Simulation summary

Sr2SnS4 (space group Ama2, no. 40) by r²SCAN → rms displacement along one axis (S, 0 K) 5.6 pm, rms displacement along one axis (S, 300 K) 11.9 pm, rms displacement along one axis (Sr, 0 K) 5.0 pm, rms displacement along one axis (Sr, 300 K) 14.0 pm, rms displacement along one axis (Sn, 0 K) 3.9 pm, rms displacement along one axis (Sn, 300 K) 10.3 pm
Hf(AsO4)F (space group C2/m) by r²SCAN → rms displacement along one axis (Hf, 0 K) 2.8 pm, rms displacement along one axis (Hf, 300 K) 6.0 pm
LiGe2N3 (space group Cmc21, no. 36) by r²SCAN → rms displacement along one axis (Li, 0 K) 7.9 pm, rms displacement along one axis (Li, 300 K) 9.8 pm, rms displacement along one axis (N, 0 K) 5.1 pm, rms displacement along one axis (N, 300 K) 6.7 pm, rms displacement along one axis (Ge, 0 K) 3.3 pm, rms displacement along one axis (Ge, 300 K) 5.5 pm
ordered In0.875Al0.125Sb (space group F-43m, no. 216) by r²SCAN → rms displacement along one axis (Al, 0 K) 5.6 pm, rms displacement along one axis (Al, 300 K) 11.3 pm, rms displacement along one axis (In, 0 K) 4.3 pm, rms displacement along one axis (In, 300 K) 12.4 pm, rms displacement along one axis (Sb, 0 K) 4.1 pm, rms displacement along one axis (Sb, 300 K) 11.3 pm
Y2(CN2)3 (space group C2/m) by r²SCAN → rms displacement along one axis (C, 0 K) 5.6 pm, rms displacement along one axis (C, 300 K) 8.4 pm, rms displacement along one axis (N, 0 K) 6.1 pm, rms displacement along one axis (N, 300 K) 9.5 pm, rms displacement along one axis (Y, 0 K) 3.6 pm, rms displacement along one axis (Y, 300 K) 7.3 pm
ε-indium(II) selenide (space group P-6m2, no. 187) by r²SCAN → rms displacement along one axis (Se, 0 K) 4.6 pm, rms displacement along one axis (Se, 300 K) 12.1 pm, rms displacement along one axis (In, 0 K) 4.3 pm, rms displacement along one axis (In, 300 K) 12.7 pm
BeP2 (space group C2/c) by r²SCAN → rms displacement along one axis (Be, 0 K) 6.4 pm, rms displacement along one axis (Be, 300 K) 8.2 pm, rms displacement along one axis (P, 0 K) 4.6 pm, rms displacement along one axis (P, 300 K) 7.0 pm